Within r²SCAN+rVV10, chalcopyrite AgGaTe2 is found to have a linear thermal expansion coefficient αa at 300 K of 11.7 ppm/K, a thermal expansion coefficient along the b axis at 300 K of 11.7 ppm/K and an αc(300 K) of -1.2 ppm/K. In experiments on AgGaTe2 (I-42d), the linear thermal expansion coefficient is 4.2 10⁻⁶/K and the linear thermal expansion coefficient is -2.83 10⁻⁶/K (chalcopyrite, along c, 301 K, X-ray powder diffraction).
calcium ferrite-type MgAl2O4 [Pnma] was studied in r2SCAN meta-GGA, where its linear thermal expansion coefficient αa at 300 K equals 6.0 ppm/K, its thermal expansion coefficient along the b axis at 300 K equals 9.1 ppm/K and its αc(300 K) equals 11.2 ppm/K. In the lab, MgAl2O4 (cubic, Fd-3m) shows a linear thermal expansion coefficient of 7.6 10⁻⁶/K (298 K). In the lab, MgAl2O4 (spinel, Fd-3m) shows a linear thermal expansion coefficient of 7.6 10⁻⁶/K.